At the HSE06 level, BaSnS3 (space group P21/c) shows a least vertical distance from the electrons' band to the next, near its edge, in HSE06, up to 5 eV of 0.00 eV.
At the HSE06 level, defect chalcopyrite HgIn₂Te₄ (space group I4̄, no. 82) shows a least vertical distance from the electrons' band to the next, near its edge, in HSE06, up to 5 eV of 0.94 eV.
According to HSE06, Sr₃Ge₂P₄ (space group P2₁/c, no. 14) has a least vertical distance from the electrons' band to the next, near its edge, in HSE06, up to 5 eV of 0.00 eV.
At the HSE06 level, Cd2TeS (space group P-4m2) (carriers: both) shows a least vertical distance from the electrons' band to the next, near its edge, in HSE06, up to 5 eV of 1.34 eV, a hole mass in HSE06, in the lightest direction of 0.33 mₑ, a hole mass in HSE06, in the heaviest direction of 25.29 mₑ, an assured density-of-states mass of the holes in HSE06 of 0.68 mₑ, a complexity factor of the holes in HSE06 of 1.6 and an assured complexity factor of the holes in HSE06 of 1.6.